DFT (r2SCAN) predicts that Bi$_{4}$Pd$_{3}$Pt (space group Cm, #8) has a plasma frequency ω$_{p}$ of 4.90 eV, a root-mean-square Fermi velocity of 6.92 ×10⁵ m/s, a λ × ρ$_{0}$ of 15.1 ×10⁻¹⁶ Ω m², an ω$_{p}$,min of 4.46 eV, a highest plasma frequency ω$_{p}$ in any direction of 5.22 eV and a product of bulk resistivity and mean free path (ρ$_{0λ}$) along the optimal axis of 13.5 ×10⁻¹⁶ Ω m².